Q: What does DFT-PBEsol give for the (11$\bar{2}$0) surface plane of Al$_{2}$AsBi in P3m1 (t$_{film}$ = 6.4 Å)?
A: The calculated minimum direct band gap is 0.558 eV.

Q: What does r²SCAN+D4 give for LiZnTeCl in Pca2$_{1}$?
A: The cell volume per atom is 24.9 Å^3/atom.

Q: What does AM05 give for rutile SnO2 in P42/mnm (+1% uniaxial strain along [001])?
A: The softest optical mode frequency at q = 0 (negative if unstable) is 53.96 cm-1.

Task: estimate the DFT-r2SCAN result for TaSCl in R3m.
Answer: mass per unit volume 6.59 g/cm3, energy relative to competing phases 46 meV/atom and cohesive energy 5.36 eV atom⁻¹